Q: What does DFT (PBEsol) give for triclinic AcAg2BS3Se (P1, triclinic)?
A: The unit cell volume is 160.1 Å³ and the number of atoms in the cell is 8.

Task: estimate the revPBE result for rock-salt tin(II) telluride.
Answer: unit cell volume (Z = 4) 269.2 Å³

Q: What does r2SCAN meta-GGA give for hexagonal intermetallic Zr3Ir2PdAl3 (P-62m, hexagonal)?
A: The unit cell volume is 156.8 Å³, the number of formula units Z is 1 and the volume per atom is 17.43 Å³.

Task: estimate the HSE06 hybrid DFT result for In4NAs3 (R3m).
Answer: unit cell volume (hexagonal axes, Z = 3) 599.9 Å³

Q: What does r2SCAN meta-GGA give for tetragonal Ge2Mn6N (P-4m2, tetragonal)?
A: The unit cell volume is 123.3 Å³ and the number of formula units Z is 1.

Task: estimate the DFT (PBEsol) result for orthorhombic GeO4Sn (Pmmm, orthorhombic).
Answer: unit cell volume 130.5 Å³ and number of formula units Z 2

Q: What does r2SCAN meta-GGA give for rhombohedral yttrium gallium sulfide (Y9Ga5S21) (R3, rhombohedral)?
A: The unit cell volume (hexagonal axes) is 4456 Å³, the number of atoms in the cell is 210 and the volume per atom is 21.22 Å³.

Task: estimate the PBE+U result for GeSi2O6 (C222).
Answer: unit cell volume 268.1 Å³ and number of formula units Z 2